ordered Hf0.5Zr0.5C (space group I41/amd, No. 141)
functional: PET-MAD-S 1.6 (machine-learned potential)
unit-cell volume: 205.3 Å³
number of atoms in the cell: 16
volume per atom: 12.83 Å³

InAgTe2 (space group I-42m, No. 121)
functional: PET-MAD-S 1.6+D3(BJ) (machine-learned potential)
unit-cell volume: 521.3 Å³
number of atoms in the cell: 16
volume per atom: 32.58 Å³

In2AlPSb2 (space group P1)
functional: r2SCAN
unit-cell volume (6 atoms): 178.5 Å³

Y4SrBa2O9 (space group R3c, No. 161)
functional: BEEF-vdW
unit-cell volume (hexagonal axes): 1645 Å³
number of formula units Z: 6

GaNb3Ti4 (space group R-3m, No. 166)
functional: PBE
unit-cell volume (hexagonal axes, 24 atoms): 410.2 Å³

BiSn2Ag6Ni3 (space group P3m1, No. 156)
functional: PBEsol
unit-cell volume: 204.1 Å³
number of formula units Z: 1

Ca6AuAg (space group I4/mmm)
functional: PBEsol
unit-cell volume (16 atoms): 505.0 Å³

WReS3Se (space group P3m1)
functional: LDA
unit-cell volume: 104.1 Å³
number of atoms in the cell: 6

AlGaSb2 (space group P3m1, No. 156)
functional: PET-MAD-S 1.6 (machine-learned potential)
unit-cell volume: 116.9 Å³
number of formula units Z: 1
volume per atom: 29.24 Å³

AlTi2C MAX phase (space group P63/mmc, No. 194)
functional: r²SCAN+D3
unit-cell volume (Z = 2): 109.0 Å³

W4TaTi (space group Cmmm, No. 65)
functional: EAM (force field)
unit-cell volume (Z = 2): 196.5 Å³
volume per atom: 16.37 Å³

Ti2CN (space group P4/mmm, No. 123)
functional: r2SCAN
unit-cell volume (4 atoms): 39.32 Å³

C16H14F3NO3 (space group P-1, No. 2)
functional: r²SCAN+rVV10
unit-cell volume (74 atoms): 681.5 Å³

TiZrBa2S6 (space group P-3m1, No. 164)
functional: rev-vdW-DF2
unit-cell volume: 243.4 Å³
number of formula units Z: 1

La2CaTe3 (space group P-3m1, No. 164)
functional: PBEsol
unit-cell volume (6 atoms): 192.8 Å³
volume per atom: 32.13 Å³

MnTiAs (space group Pnma, No. 62)
functional: r2SCAN
unit-cell volume: 175.1 Å³
number of formula units Z: 4

PdPt12Mn4Nd6 (space group I4/mmm, No. 139)
functional: PBE
unit-cell volume (Z = 2): 918.6 Å³

GaAlNAs (space group Pmm2, No. 25)
functional: r2SCAN
unit-cell volume (12 atoms): 192.6 Å³
volume per atom: 16.05 Å³

EuO (space group Fm-3m)
functional: r²SCAN, at 300 K with vibrations
unit-cell volume (Z = 4): 130.4 Å³

Cr3Si-type AlNb3
functional: PBEsol
unit-cell volume (Z = 2): 135.7 Å³

MgAgAs-type PdYbSb
functional: LAK
unit-cell volume: 298.5 Å³
number of atoms in the cell: 12

NiAu3 (space group P63/mmc, No. 194)
functional: vdW-DF-cx
unit-cell volume: 127.3 Å³
number of formula units Z: 2

CrTlO2 (space group R-3m, No. 166)
functional: r2SCAN
unit-cell volume (hexagonal axes): 157.8 Å³
number of formula units Z: 3

CaCu5-type LaNi5 (space group P6/mmm)
functional: r2SCAN
unit-cell volume: 83.94 Å³
number of formula units Z: 1